Simulation summary

1. CsFe2S3 (Cmcm, no. 63), T = 300 K: r²SCAN+rVV10 median speed (heat carriers along the worst direction) 1.1 km/s, median lifetime (heat carriers along the worst direction) 15 ps
2. KLaP2S6 (P2_1/c, no. 14), T = 600 K: r²SCAN median speed (heat carriers along the best direction) 2.0 km/s, median lifetime (heat carriers along the best direction) 3.8 ps
3. Sr2FeScO5 (Cmc2_1, no. 36), T = 300 K: r²SCAN+U median speed (heat carriers along the worst direction) 2.4 km/s, median lifetime (heat carriers along the worst direction) 8.5 ps
4. MnCr2Se6 (C2/m, no. 12), T = 300 K: r²SCAN+rVV10 median speed (heat carriers along the best direction) 1.8 km/s, median lifetime (heat carriers along the best direction) 18 ps
5. high-temperature barium metasilicate, T = 300 K: r²SCAN median speed (heat carriers) 2.3 km/s
6. AgNbS3 (Cmcm, no. 63), T = 300 K: r²SCAN median speed (heat carriers along the best direction) 2.1 km/s, median lifetime (heat carriers along the best direction) 3.8 ps
7. strontium zirconium selenide (SrZrSe3) (Pnma, no. 62), T = 600 K: r²SCAN+rVV10 median speed (heat carriers along the best direction) 1.6 km/s, median lifetime (heat carriers along the best direction) 2.0 ps
8. I-phase copper(I) tetrathiomolybdate, T = 600 K: r²SCAN+rVV10 median speed (heat carriers along the best direction) 2.1 km/s, median lifetime (heat carriers along the best direction) 6.1 ps
9. MnCrSb2O8 (Cmmm, no. 65), T = 300 K: r²SCAN+U median speed (heat carriers along the worst direction) 2.7 km/s, median lifetime (heat carriers along the worst direction) 14 ps
10. Ta2Se (P4/nmm, no. 129), T = 600 K: r²SCAN+rVV10 median speed (heat carriers along the worst direction) 1.3 km/s, median lifetime (heat carriers along the worst direction) 53 ps
11. Sr2Fe2OS2F2 (I4/mmm, no. 139), T = 300 K: r²SCAN median speed (heat carriers along the best direction) 2.0 km/s, median lifetime (heat carriers along the best direction) 2.7 ps
12. RbIn(SeO3)2 (Pnma, no. 62), T = 300 K: r²SCAN median speed (heat carriers along the worst direction) 1.3 km/s, median lifetime (heat carriers along the worst direction) 8.1 ps